* CaCu2Si2 in I4/mmm: r2SCAN+rVV10 magnetic moment 0.00 μB/formula unit
* Nb8AlCo3Mo4 in Pm-3m: BEEF-vdW (remark: another spin order may be lower) total spin moment per formula unit 2.74 μB
* Zr3Pt6Fe2Co in C2/m: PBEsol+SOC (remark: another spin order may be lower) magnetic moment 4.55 μB per formula unit
* MnFe7B8 in Cm, no. 8: SCAN+rVV10 (remark: another spin order may be lower) total spin moment per formula unit 14.02 μB